First-principles data

## F2OTe (P2_1), antisite fluorine on the oxygen sublattice, Wyck. 2a, frac. coords. 0.2 0.54 0.94, most defect-favoring growth limit
r²SCAN+rVV10 with HSE06 band edges results
remark: further charges may be stable
E_form at the VBM (q = -1): 4.92 eV

## TiS2 (R-3m), Ga on Ti's site, in the growth that favours it most
r²SCAN+rVV10 with HSE06 band edges results
remark: further charges may be stable
E_form at the VBM (q = +1): 1.68 eV
E_form at the VBM (q = -1): 1.53 eV

## Al14Mg3O24 (Cm), lithium substituting for magnesium, Wyck. 2a, frac. coords. 0 0 0, most defect-favoring growth limit
r²SCAN with HSE06 band edges results
remark: further charges may be stable
E_form at the VBM (q = -1): 2.93 eV

## Ho2Si4CN6 (P21/c), Si vacancy, site 4e at 0.18 0.23 0.66, in the growth that favours it most
r²SCAN with HSE06 band edges results
remark: further charges may be stable
E_form at the VBM (q = +4): 0.97 eV
E_form at the VBM (q = +3): 1.66 eV
E_form at the VBM (q = +2): 2.21 eV
E_form at the VBM (q = +1): 4.93 eV
E_form at the VBM (q = -1): 10.05 eV
E_form at the VBM (q = -2): 11.84 eV

## Ti3O3N2 (Cm), Cl on O's site, site 2a at 0.91 0 0.56, in equilibrium with the phases into which the crystal would decompose
r²SCAN with HSE06 band edges results
remark: further charges may be stable
E_form at the VBM (q = 0): 2.58 eV

## wurtzite InN (P63mc), C on N's site, in equilibrium with the phases into which the crystal would decompose
r²SCAN with HSE06 band edges results
remark: further charges may be stable
E_form at the VBM (q = +1): 3.24 eV
E_form at the VBM (q = 0): 3.17 eV
E_form at the VBM (q = -1): 3.89 eV

## 2H-Te2W, molybdenum substituting for tungsten, in the growth environment that most promotes this defect
r²SCAN+rVV10 with HSE06 band edges results
remark: further charges may be stable
E_form at the VBM (q = 0): 0.01 eV

## Sc2TeO6 (P42/mnm), C on O's site, site 4f at 0.29 0.29 0, in the growth that favours it most
r²SCAN with HSE06 band edges results
remark: further charges may be stable
E_form at the VBM (q = -2): 12.91 eV

## stannite-type CdCu2SnTe4, tin vacancy defect, in the growth environment that most promotes this defect
r²SCAN+rVV10 with HSE06 band edges results
E_form at the VBM (q = +2): 2.04 eV
E_form at the VBM (q = +1): 2.30 eV
E_form at the VBM (q = -2): 3.18 eV
E_form at the VBM (q = -3): 3.79 eV
E_form at the VBM (q = -4): 5.40 eV

## hexagonal La2O3 (P-3m1), magnesium substituting for lanthanum, in the growth environment that most promotes this defect
r²SCAN with HSE06 band edges results
remark: further charges may be stable
E_form at the VBM (q = +1): 0.89 eV
E_form at the VBM (q = -1): 3.29 eV

## AsCuGeS (R3m), antimony substituting for germanium, in the growth environment that most promotes this defect
r²SCAN with HSE06 band edges results
remark: further charges may be stable
E_form at the VBM (q = +1): 0.77 eV
E_form at the VBM (q = -1): 1.83 eV

## AgNO3 (R3c), holmium substituting for silver, at the chemical potentials of the host's decomposition phases
r²SCAN with HSE06 band edges results
remark: further charges may be stable
E_form at the VBM (q = +2): -0.73 eV
E_form at the VBM (q = +1): 1.10 eV
E_form at the VBM (q = 0): 4.61 eV

## wolframite-type O4ScTa, chlorine substituting for oxygen, Wyckoff position 4g (0.24, 0.12, 0.59), chemical potential limit giving the lowest defect formation energy
r²SCAN with HSE06 band edges results
remark: further charges may be stable
E_form at the VBM (q = +1): -2.04 eV
E_form at the VBM (q = 0): 2.58 eV
E_form at the VBM (q = -1): 7.52 eV

## zinc-blende AsIn, germanium substituting for indium, in the growth environment that most promotes this defect
r²SCAN+rVV10 with HSE06 band edges results
E_form at the VBM (q = +1): -0.14 eV
E_form at the VBM (q = 0): 0.29 eV

## AlIn7P8 (F-43m), antisite phosphorus on the aluminum sublattice, in the growth environment that most promotes this defect
r²SCAN+rVV10 with HSE06 band edges results
E_form at the VBM (q = +2): 0.21 eV
E_form at the VBM (q = +1): 0.94 eV
E_form at the VBM (q = 0): 1.89 eV
E_form at the VBM (q = -1): 3.51 eV
E_form at the VBM (q = -2): 5.58 eV